{"compound": "Mg2ZrZn4", "space_group": "No. 71", "method": "r2SCAN meta-GGA", "formation energy relative to the convex hull [meV atom⁻¹]": 56, "E_coh [eV per atom]": 2.34, "density of states at the Fermi level [per eV per atom]": 0.43, "unrenormalised electronic heat capacity coefficient [mJ/(mol K²)]": 7.14, "mass density [g/cm3]": 5.47}
{"compound": "Bi2Sn2Te5", "space_group": "No. 164", "method": "r²SCAN+rVV10", "formation energy relative to the convex hull [meV atom⁻¹]": 27, "E_coh [eV per atom]": 2.98, "density of states at the Fermi level [per eV per atom]": 0.04, "unrenormalised electronic heat capacity coefficient [mJ/(mol K²)]": 0.90, "mass density [g/cm3]": 7.04, "E_form (SOC) [eV per atom]": -0.223}
{"compound": "VMo2Ir3", "space_group": "No. 47", "method": "r2SCAN meta-GGA", "formation energy relative to the convex hull [meV atom⁻¹]": 39, "E_coh [eV per atom]": 6.61, "density of states at the Fermi level [per eV per atom]": 0.69, "unrenormalised electronic heat capacity coefficient [mJ/(mol K²)]": 9.72, "mass density [g/cm3]": 15.75, "E_form (SOC) [eV per atom]": -0.389}
{"compound": "hexagonal yttrium disilicide (YSi2)", "experiment": "density 4.265 g/cm³ (hexagonal, X-ray)", "method": "r2SCAN meta-GGA", "formation energy relative to the convex hull [meV atom⁻¹]": 96, "E_coh [eV per atom]": 5.03, "density of states at the Fermi level [per eV per atom]": 0.61, "unrenormalised electronic heat capacity coefficient [mJ/(mol K²)]": 4.29, "mass density [g/cm3]": 4.20}
{"compound": "AgScTe3", "space_group": "P21/m", "method": "r²SCAN+rVV10", "formation energy relative to the convex hull [meV atom⁻¹]": 101, "E_coh [eV per atom]": 3.62, "density of states at the Fermi level [per eV per atom]": 0.08, "unrenormalised electronic heat capacity coefficient [mJ/(mol K²)]": 1.00, "mass density [g/cm3]": 6.14, "E_form (SOC) [eV per atom]": -0.636}
{"compound": "Sr3Ni2Ga3", "space_group": "Cmcm", "method": "r2SCAN meta-GGA", "formation energy relative to the convex hull [meV atom⁻¹]": 74, "E_coh [eV per atom]": 3.26, "density of states at the Fermi level [per eV per atom]": 0.51, "unrenormalised electronic heat capacity coefficient [mJ/(mol K²)]": 9.68, "mass density [g/cm3]": 5.18}
{"compound": "CaCu", "space_group": "No. 166", "experiment": "CaCu (α, Pnma): density 3.52 g/cm³ (X-ray diffraction)", "method": "r²SCAN+rVV10", "formation energy relative to the convex hull [meV atom⁻¹]": 13, "E_coh [eV per atom]": 3.24, "density of states at the Fermi level [per eV per atom]": 0.54, "unrenormalised electronic heat capacity coefficient [mJ/(mol K²)]": 2.54, "mass density [g/cm3]": 3.29}
{"compound": "TlCu4F7", "space_group": "No. 71", "method": "r²SCAN+U", "formation energy relative to the convex hull [meV atom⁻¹]": 107, "density of states at the Fermi level [per eV per atom]": 0.38, "unrenormalised electronic heat capacity coefficient [mJ/(mol K²)]": 10.8, "mass density [g/cm3]": 6.17, "E_form (SOC) [eV per atom]": -1.622}
{"compound": "VRh2Pt8", "space_group": "No. 12", "method": "r2SCAN meta-GGA", "formation energy relative to the convex hull [meV atom⁻¹]": 21, "E_coh [eV per atom]": 5.77, "density of states at the Fermi level [per eV per atom]": 1.12, "unrenormalised electronic heat capacity coefficient [mJ/(mol K²)]": 28.9, "mass density [g/cm3]": 18.52, "E_form (SOC) [eV per atom]": -0.221}
{"compound": "Hg2NbF6", "space_group": "No. 162", "method": "r²SCAN+rVV10", "formation energy relative to the convex hull [meV atom⁻¹]": 25, "E_coh [eV per atom]": 4.08, "density of states at the Fermi level [per eV per atom]": 0.06, "unrenormalised electronic heat capacity coefficient [mJ/(mol K²)]": 1.35, "mass density [g/cm3]": 6.96, "E_form (SOC) [eV per atom]": -2.556}
{"compound": "Cr3NiSb4", "space_group": "No. 164", "method": "r2SCAN meta-GGA", "formation energy relative to the convex hull [meV atom⁻¹]": 23, "E_coh [eV per atom]": 3.31, "density of states at the Fermi level [per eV per atom]": 0.25, "unrenormalised electronic heat capacity coefficient [mJ/(mol K²)]": 4.72, "mass density [g/cm3]": 7.26, "E_form (SOC) [eV per atom]": -0.149}
{"compound": "CaLaRhCu", "space_group": "No. 38", "method": "r2SCAN meta-GGA", "formation energy relative to the convex hull [meV atom⁻¹]": 74, "E_coh [eV per atom]": 4.22, "density of states at the Fermi level [per eV per atom]": 0.54, "unrenormalised electronic heat capacity coefficient [mJ/(mol K²)]": 5.08, "mass density [g/cm3]": 6.01}